Calculations on HgAlSiAs3 (C222) with r²SCAN+rVV10 yield a cell volume of 561.8 Å³ and a number of formula units Z of 4. With r²SCAN+rVV10, we obtain for Sr2As (R-3m) a cell volume (hexagonal axes, 9 atoms) of 383.7 Å³. With r²SCAN+rVV10, we obtain for tetragonal IrOsLaSi2 (I-4m2, no. 119) a cell volume (10 atoms) of 176.2 Å³. Calculations on rhombohedral CoLa2PbSrTe2O12 (R3, no. 146) with HSE06 hybrid DFT yield a cell volume (hexagonal axes, 57 atoms) of 755.2 Å³ and a volume per atom of 13.25 Å³. With CHGNet 0.3.0 (machine-learned potential), we obtain for hexagonal Ni5Pr (P6/mmm, no. 191) a cell volume (6 atoms) of 84.66 Å³. With r2SCAN meta-GGA, we obtain for Y6Bi5Te (C2/m) a cell volume of 749.8 Å³ and a number of atoms in the cell of 24. Calculations on monoclinic Cd2Pb2S3Te (Pm, no. 6) with HSE06 hybrid DFT yield a cell volume (8 atoms) of 244.6 Å³. Calculations on ScTiPt2 (Fm-3m) with GGA-PBE yield a cell volume (16 atoms) of 272.3 Å³. With r2SCAN meta-GGA, we obtain for orthorhombic PdBa2O3 (Immm, no. 71) a cell volume (12 atoms) of 210.0 Å³. Calculations on dolomite MgCaC2O6 (R-3, no. 148) with vdW-DF3-opt1 yield a cell volume (hexagonal axes, Z = 3) of 317.2 Å³. With DFT-LDA, we obtain for hexagonal rubidium graphite (P6/mmm, no. 191) a cell volume (9 atoms) of 117.0 Å³. With r2SCAN meta-GGA, we obtain for orthorhombic AlGa2Ir2NiTi3 (Amm2, no. 38) a cell volume (Z = 2) of 262.6 Å³.